| formula | symmetry | case | functional | remark | result |
|---|---|---|---|---|---|
| In2Ta3Cl9 | C2/m, no. 12 | V_{In}, at the chemical potential limit most favorable to the defect | r2SCAN+rVV10 with HSE06 band edges | further charges may be stable | formation energy with Fermi level at valence band top (charge -1) 0.49 eV |
| Bi2W2O9 | Pbcn, no. 60 | Bi_{i}, at the chemical potential limit most favorable to the defect | r2SCAN with HSE06 band edges | - | formation energy with Fermi level at valence band top (charge +3) -6.42 eV |
| CsSmSiS4 | P2_12_12_1, no. 19 | H_{i}, at the chemical potential limit most favorable to the defect | r2SCAN+rVV10 with HSE06 band edges | - | formation energy with Fermi level at valence band top (charge +1) -0.29 eV; formation energy with Fermi level at valence band top (charge 0) 2.67 eV; formation energy with Fermi level at valence band top (charge -1) 4.58 eV |
| Cu2InAlSe4 | I-4, no. 82 | In_{Al}, at the chemical potential limit most favorable to the defect | r2SCAN with HSE06 band edges | - | formation energy with Fermi level at valence band top (charge 0) 0.07 eV |
| TlLaGeSe4 | Pbca | La vacancy, in the growth that favours it most | r2SCAN+rVV10 with HSE06 band edges | further charges may be stable | formation energy with Fermi level at valence band top (charge +1) 1.79 eV; formation energy with Fermi level at valence band top (charge -1) 2.33 eV; formation energy with Fermi level at valence band top (charge -3) 4.09 eV |
| BaBi2B4O10 | P21/c | K on Ba's site, in the growth that favours it most | r2SCAN with HSE06 band edges | further charges may be stable | formation energy with Fermi level at valence band top (charge 0) 1.31 eV; formation energy with Fermi level at valence band top (charge -1) 2.12 eV |
| chalcopyrite magnesium silicon arsenide | I-42d, no. 122 | O_{As}, at the chemical potential limit most favorable to the defect | r2SCAN with HSE06 band edges | - | formation energy with Fermi level at valence band top (charge +1) 1.92 eV; formation energy with Fermi level at valence band top (charge 0) 2.29 eV; formation energy with Fermi level at valence band top (charge -1) 3.37 eV; formation energy with Fermi level at valence band top (charge -2) 5.86 eV |
| W2MoSe6 | P-6m2 | interstitial H, in the growth that favours it most | r2SCAN+rVV10 with HSE06 band edges | - | formation energy with Fermi level at valence band top (charge +1) 0.89 eV; formation energy with Fermi level at valence band top (charge 0) 2.06 eV; formation energy with Fermi level at valence band top (charge -1) 3.54 eV |